Calculated properties

| Crystal | Space group | System | Theory | Remark | Result |
|---|---|---|---|---|---|
| tetragonal Ru2ZnAl3 | P4/mmm | - | r2SCAN meta-GGA | - | optical dielectric constant (real part, 633 nm) 2.7; imaginary permittivity ε″ at 633 nm 21 |
| Mg6GaSn | P4/mmm | - | r2SCAN meta-GGA | - | imaginary dielectric function ε2 (interband only) at 3 eV 11; imaginary dielectric function ε2 (interband only) at 5 eV 1.6 |
| Mo2SSe3 | C2/m | - | rVV10 | - | formation energy -0.68 eV atom⁻¹ |
| trigonal Ba3Ge6O9N4 | P3 | temp. 300 K | r2SCAN meta-GGA | - | phonon frequency below which 50% of the heat is carried 38 cm-1; phonon frequency below which 90% of the heat is carried 149 cm-1 |
| monoclinic Ca5MgTe6 | C2/m | Mg-site Li, under the most favorable growth conditions for the defect | r²SCAN+rVV10 with HSE06 band edges | - | defect formation energy of the +1 charge state for EF at the valence band edge 1.46 eV; defect formation energy of the 0 charge state for EF at the valence band edge 0.84 eV; defect formation energy of the -1 charge state for EF at the valence band edge 0.88 eV |
| trigonal NaLiPuBr6 | P-31c | - | r²SCAN+rVV10 | - | magnitude of the Pu spin magnetic moment with spin-orbit coupling 3.82 μ_B; net spin magnetisation including spin-orbit coupling 3.86 μB per formula unit |
| cubic CdHe2TiF6 | Fm-3m | - | DFT-LDA | doubtful | electron band mass 6.38 m_e |
| rhombohedral Fe3CoSi4 | R3 | - | DFT (PBEsol) | - | mean density of states in a window of roughly ±0.2 eV centred on EF 0.804 states/eV per atom; spin polarization near EF 13.43 %; largest on-site spin moment 0.496 μ_B |